Calculations on LiNbO3-type PbZnO3 with DFT (LDA) yield a conventional cell volume (hexagonal axes) of 357.5 Å³ and a number of atoms in the cell of 30. Calculations on HfBCl (No. 164) with r²SCAN+rVV10 yield a conventional cell volume of 90.54 Å³ and a number of formula units Z of 2.